Calculated properties

tetragonal Sr₃Ti₂O₅F₄ in I4/mmm, p-type carriers / r2SCAN+SOC / thermoelectric power (TEP) at 600 K with doping of 1e+18 per cubic centimetre 674 uV/K / thermoelectric power (TEP) at 600 K with doping of 1e+19 per cubic centimetre 476 uV/K / thermoelectric power (TEP) at 600 K with doping of 1e+20 per cubic centimetre 279 uV/K / thermoelectric power (TEP) at 600 K with doping of 1e+21 per cubic centimetre 97 uV/K
TlCa2PuCl8 in P2/m / r2SCAN+U / absolute local spin moment on Pu including SOC 4.56 μB / total spin moment M_spin with spin–orbit coupling (SOC) 4.86 μB per formula unit